Simulation summary

monoclinic K3SbO4 (#13); DFT-r2SCAN; electron effective mass 0.43 mₑ
triclinic MoRh4Pt7 (#2); DFT-r2SCAN; mean Bader charge on molybdenum atoms 1.27 e; mean Bader charge on rhodium atoms 0.15 e; mean Bader charge on platinum atoms -0.27 e
tetragonal SrTe3O8 (#84), CB electrons; r²SCAN + SOC; maximum power factor per unit relaxation time (PF/τ) at 300 K 11 ×10¹⁰ W/(m K² s); maximum power factor per unit relaxation time (PF/τ) at 600 K 33 ×10¹⁰ W/(m K² s); maximum power factor per unit relaxation time (PF/τ) at 900 K 54 ×10¹⁰ W/(m K² s)
NiTiMoO6 (P42nm); r²SCAN+U shifted to the HSE06 gap; theoretical onset–gap separation (E_onset − E_gap) 0.20 eV; absorption threshold for vertical transitions at α = 10 μm⁻¹ 3.01 eV; direct-transition absorption coefficient α(589 nm) 0.00 per μm; ideal PCE at 0.5 μm absorber thickness (direct transitions only) 6.3 %
tetragonal YZr2InN (#123); DFT-r2SCAN; elastic shear modulus 49.8 GPa; modulus of elasticity in tension 132 GPa; transverse contraction ratio 0.32; mass density 6.81 g/cm3; bulk modulus (K) 123 GPa; universal anisotropy index A^U 0.43
trigonal La2Au4ZnBi (#164); DFT-r2SCAN; occupation n_3d per Zn atom 10; occupied Zn 3d band center relative to the Fermi level -7.39 eV; occupation n_6s per Bi atom 1.8; occupied Bi 6s band center relative to the Fermi level -10.90 eV; occupation n_6p per Bi atom 3.7; occupied Bi 6p band center relative to the Fermi level -2.65 eV
Ca2InSbO6 (P21/c); DFT-r2SCAN; maximum over directions of the r2SCAN lattice thermal conductivity (LTC) at 300 K 5.28 W m⁻¹ K⁻¹
ilmenite-type ZnGeO3 (R-3), (10-14) surface, ending in O over 2 O, from the bulk band edges; DFT-HSE06; E_vac − E_VBM 8.85 eV